C6H6N4O3Pb [P2_1/c, #14] by r²SCAN+rVV10 shifted to the HSE06 gap => onset of direct absorption at 1 per μm 3.18 eV, calculated onset above band gap 0.05 eV, onset of direct absorption at 10 per μm 4.52 eV, direct absorption at 589 nm 0.00 per μm, efficiency of an ideal solar cell 0.5 μm thick by direct absorption 2.3 %
CoGa2F9 (cobalt gallium fluoride) [C2/m, #12] by r²SCAN+U shifted to the HSE06 gap => onset of direct absorption at 1 per μm 4.70 eV, calculated onset above band gap 0.57 eV, onset of direct absorption at 10 per μm 4.93 eV, direct absorption at 589 nm 0.00 per μm, efficiency of an ideal solar cell 0.5 μm thick by direct absorption 0.0 %